Simulation summary

C15 CaIr2, inner-shell 2p electrons of Ca atoms, reference: calcium, in space group 225 | r²SCAN | core-electron binding energy (CEBE) measured from the Fermi level: 344.53 eV | core-level ΔEb: -1.67 eV | initial-state BE shift: -2.51 eV | screening contribution to the core-level shift: 0.84 eV
Sc2Rh5B2As (P4/mbm) | r²SCAN | colour parameter L*: 76 | colour parameter a*: -1 | CIE b*: 2 | chroma in the CIE L*a*b* colour space: 3